Calculations on triclinic MgMnVP2O8F2 (P-1) with r²SCAN+U yield a vibrational free energy (50 K) of 84 meV/atom, a vibrational free energy (100 K) of 83 meV/atom, a vibrational free energy (200 K) of 76 meV/atom, a vibrational free energy (298 K) of 62 meV/atom, a vibrational free energy (600 K) of -13 meV/atom and a vibrational free energy (1000 K) of -165 meV/atom.